Calculated properties

Hf2C [P-3m1] by r²SCAN => interband ε2 (3 eV) 11, interband ε2 (5 eV) 7.0
Ag3Mg13 [P-6m2] by r²SCAN => interband ε2 (3 eV) 3.5, interband ε2 (5 eV) 0.80
Y2Ir3Ge5 [Ibam] by r²SCAN => interband ε2 (3 eV) 14, interband ε2 (5 eV) 11
C2FeSc [P4/nmm] by r²SCAN => interband ε2 (3 eV) 12, interband ε2 (5 eV) 7.0
MnFe2AuN [P4/mmm] by r²SCAN => interband ε2 (0.5 eV) 47, interband ε2 (0.75 eV) 24, interband ε2 (1 eV) 21, interband ε2 (1.25 eV) 23, interband ε2 (1.5 eV) 20, interband ε2 (2 eV) 18
GaIr2LaTi [I-4m2] by r²SCAN => interband ε2 (0.5 eV) 50, interband ε2 (0.75 eV) 56, interband ε2 (1 eV) 34, interband ε2 (1.25 eV) 23, interband ε2 (1.5 eV) 17, interband ε2 (2 eV) 19
W2Rh3Ir3 [Amm2] by r²SCAN => interband ε2 (3 eV) 39, interband ε2 (5 eV) 12
AuGa8Zn2 [C2/m] by r²SCAN => interband ε2 (0.5 eV) 128, interband ε2 (0.75 eV) 90, interband ε2 (1 eV) 71, interband ε2 (1.25 eV) 54, interband ε2 (1.5 eV) 46, interband ε2 (2 eV) 32
AsGeHf2 [P4/mmm] by r²SCAN => interband ε2 (0.5 eV) 13, interband ε2 (0.75 eV) 13, interband ε2 (1 eV) 8.4, interband ε2 (1.25 eV) 7.1, interband ε2 (1.5 eV) 9.4, interband ε2 (2 eV) 13
MgPd14Ta [P4/mmm] by r²SCAN => interband ε2 (0.5 eV) 79, interband ε2 (0.75 eV) 57, interband ε2 (1 eV) 46, interband ε2 (1.25 eV) 37, interband ε2 (1.5 eV) 31, interband ε2 (2 eV) 27
Ni2Cu2Zn [C2/m] by r²SCAN => interband ε2 (3 eV) 11, interband ε2 (5 eV) 8.3
AuCaGaMg [C2/m] by r²SCAN => interband ε2 (3 eV) 10, interband ε2 (5 eV) 4.1
Al2NbPt8 [C2/m] by r²SCAN => interband ε2 (3 eV) 21, interband ε2 (5 eV) 7.2
Pr8B7Cl7 [P-1] by r²SCAN => interband ε2 (3 eV) 7.1, interband ε2 (5 eV) 4.0
VSi [P213] by r²SCAN => interband ε2 (0.5 eV) 54, interband ε2 (0.75 eV) 38, interband ε2 (1 eV) 33, interband ε2 (1.25 eV) 29, interband ε2 (1.5 eV) 27, interband ε2 (2 eV) 19
Sr2Ru2Ga2C [C2/m] by r²SCAN => interband ε2 (0.5 eV) 39, interband ε2 (0.75 eV) 27, interband ε2 (1 eV) 19, interband ε2 (1.25 eV) 17, interband ε2 (1.5 eV) 15, interband ε2 (2 eV) 13
BaCu3Zn [P21/m] by r²SCAN => interband ε2 (3 eV) 7.6, interband ε2 (5 eV) 4.1
CuLaRhZn [R3m] by r²SCAN => interband ε2 (0.5 eV) 86, interband ε2 (0.75 eV) 54, interband ε2 (1 eV) 29, interband ε2 (1.25 eV) 22, interband ε2 (1.5 eV) 22, interband ε2 (2 eV) 20
MgTaB4 [P6/mmm] by r²SCAN => interband ε2 (0.5 eV) 0.28, interband ε2 (0.75 eV) 2.1, interband ε2 (1 eV) 4.8, interband ε2 (1.25 eV) 9.5, interband ε2 (1.5 eV) 15, interband ε2 (2 eV) 19
Sr2CuAg4Al5 [Amm2] by r²SCAN => interband ε2 (3 eV) 13, interband ε2 (5 eV) 4.3
Pd8Pt2Sn [C2/m] by r²SCAN => interband ε2 (0.5 eV) 143, interband ε2 (0.75 eV) 81, interband ε2 (1 eV) 54, interband ε2 (1.25 eV) 38, interband ε2 (1.5 eV) 29, interband ε2 (2 eV) 18
VSe2 (vanadium diselenide) [C2/m] by r2SCAN+rVV10 => interband ε2 (0.5 eV) 12, interband ε2 (0.75 eV) 9.3, interband ε2 (1 eV) 14, interband ε2 (1.25 eV) 17, interband ε2 (1.5 eV) 20, interband ε2 (2 eV) 12
AsPd2 [Cmc21] by r²SCAN => interband ε2 (0.5 eV) 89, interband ε2 (0.75 eV) 57, interband ε2 (1 eV) 43, interband ε2 (1.25 eV) 40, interband ε2 (1.5 eV) 30, interband ε2 (2 eV) 20
La3Sn2Zn4 [C2/m] by r²SCAN => interband ε2 (0.5 eV) 36, interband ε2 (0.75 eV) 31, interband ε2 (1 eV) 27, interband ε2 (1.25 eV) 27, interband ε2 (1.5 eV) 22, interband ε2 (2 eV) 19